First-principles data

At the r²SCAN+rVV10 level, AuBrF in Imma, #74 shows a calculated band-gap energy of 0.00 eV. According to r²SCAN, with independent particles, Ac2MgO2 in I4/mmm, #139 has a thin-film extinction coefficient (k) at λ = 365 nm of 1.49 and a film RI at 365 nm of 1.42.